Calculated properties

Q: What does r2SCAN+rVV10 give for C28H26CuN4O10 (#2)?
A: The magnetization M is 0.01 μB/atom.

Task: estimate the r²SCAN result for Na2Mg5Al4P8 (#1).
Answer: magnetization M 0.00 μB/atom